{"compound": "melilite-type Ba2MgGe2O7", "system": "Mg-site Al, at the chemical potential limit most favorable to the defect", "method": "r²SCAN with HSE06 band edges", "formation energy in the +1 charge state with the Fermi level at the valence band maximum [eV]": -3.75, "formation energy in the -1 charge state with the Fermi level at the valence band maximum [eV]": 5.77}
{"compound": "Hg2PBrCl", "space_group": "C2/m, #12", "system": "Cl-site Se, host decomposition products as atomic reservoirs", "method": "r²SCAN+rVV10 with HSE06 band edges", "remark": "further charges may be stable", "formation energy in the +3 charge state with the Fermi level at the valence band maximum [eV]": -0.15, "formation energy in the +2 charge state with the Fermi level at the valence band maximum [eV]": 0.24, "formation energy in the +1 charge state with the Fermi level at the valence band maximum [eV]": 0.51, "formation energy in the -1 charge state with the Fermi level at the valence band maximum [eV]": 2.11}
{"compound": "3R-WSe2", "system": "W-site Nb, at the chemical potential limit most favorable to the defect", "method": "r²SCAN+rVV10 with HSE06 band edges", "formation energy in the 0 charge state with the Fermi level at the valence band maximum [eV]": 0.23, "formation energy in the -1 charge state with the Fermi level at the valence band maximum [eV]": 0.32}
{"compound": "Sr2CaMoO6", "space_group": "P2_1/c, #14", "system": "Sr on the Ca site, at the chemical potential limit most favorable to the defect", "method": "r²SCAN with HSE06 band edges", "remark": "further charges may be stable", "formation energy in the 0 charge state with the Fermi level at the valence band maximum [eV]": 0.34}
{"compound": "Zr2ON2", "space_group": "P1, #1", "system": "O vacancy, Wyckoff 1a (0.52, 0.06, 0.84), at the chemical potential limit that most favors the defect", "method": "r²SCAN with HSE06 band edges", "remark": "further charges may be stable", "formation energy in the +2 charge state with the Fermi level at the valence band maximum [eV]": -1.25, "formation energy in the +1 charge state with the Fermi level at the valence band maximum [eV]": 0.29, "formation energy in the 0 charge state with the Fermi level at the valence band maximum [eV]": 2.37}
{"compound": "Mg3WN4", "space_group": "Pmn2_1, #31", "system": "W vacancy, at the chemical potential limit most favorable to the defect", "method": "r²SCAN with HSE06 band edges", "remark": "further charges may be stable", "formation energy in the -2 charge state with the Fermi level at the valence band maximum [eV]": 14.59, "formation energy in the -3 charge state with the Fermi level at the valence band maximum [eV]": 19.20, "formation energy in the -4 charge state with the Fermi level at the valence band maximum [eV]": 23.29, "formation energy in the -5 charge state with the Fermi level at the valence band maximum [eV]": 27.79, "formation energy in the -6 charge state with the Fermi level at the valence band maximum [eV]": 33.13}
{"compound": "luzonite-type In3GaAs4", "space_group": "P-43m, #215", "system": "In-site Nd, at the chemical potential limit most favorable to the defect", "method": "r²SCAN+rVV10 with HSE06 band edges", "formation energy in the +1 charge state with the Fermi level at the valence band maximum [eV]": 2.62, "formation energy in the 0 charge state with the Fermi level at the valence band maximum [eV]": 2.13}
{"compound": "Ca4GeP4", "space_group": "P4_2/nmc, #137", "system": "P on the Ge site, at the chemical potential limit most favorable to the defect", "method": "r²SCAN with HSE06 band edges", "remark": "further charges may be stable", "formation energy in the +1 charge state with the Fermi level at the valence band maximum [eV]": 0.35, "formation energy in the 0 charge state with the Fermi level at the valence band maximum [eV]": 1.13}
{"compound": "BaCaZnP2", "space_group": "Cmc2_1, #36", "system": "P-site O, Wyckoff 4a (0, 0.45, 0.51), at the chemical potential limit that most favors the defect", "method": "r²SCAN+rVV10 with HSE06 band edges", "formation energy in the +1 charge state with the Fermi level at the valence band maximum [eV]": 0.98, "formation energy in the 0 charge state with the Fermi level at the valence band maximum [eV]": 2.16, "formation energy in the -1 charge state with the Fermi level at the valence band maximum [eV]": 4.06}
{"compound": "β-AgVO3", "space_group": "Cm", "system": "N on O's site, site 2a at 0.43 0 0.85, in equilibrium with the phases into which the crystal would decompose", "method": "r²SCAN with HSE06 band edges", "formation energy in the -1 charge state with the Fermi level at the valence band maximum [eV]": 5.19}
{"compound": "ZrGe2O6", "space_group": "C2/c, #15", "system": "O-site Cl, 8f site at (0.13, 0.49, 0.95), most favorable growth conditions for the defect", "method": "r²SCAN with HSE06 band edges", "formation energy in the +1 charge state with the Fermi level at the valence band maximum [eV]": -2.42, "formation energy in the 0 charge state with the Fermi level at the valence band maximum [eV]": 1.79, "formation energy in the -1 charge state with the Fermi level at the valence band maximum [eV]": 5.62}
{"compound": "La4Zr3O12", "space_group": "P1", "system": "Ni on Zr's site, site 1a at 0.84 0.7 0.46, in the growth that favours it most", "method": "r²SCAN with HSE06 band edges", "formation energy in the -1 charge state with the Fermi level at the valence band maximum [eV]": 4.10, "formation energy in the -2 charge state with the Fermi level at the valence band maximum [eV]": 6.20}